Simulation summary

formula  method  remark  change in threshold voltage [V]  thickness added by the inserted layer [Å]  energy per cation relative to the crystalline oxide [eV]
a-SiO₂/largely crystalline HfO₂ with a layer of (La,P)Ox, La:P = 75:25  r2SCAN  a learned potential made the glass  -0.515  3.163  -0.787
a-SiO₂/largely crystalline HfO₂ with a layer of (Ti,Eu)Ox, Ti:Eu = 75:25  r2SCAN  a learned potential made the glass  -0.197  2.542  0.084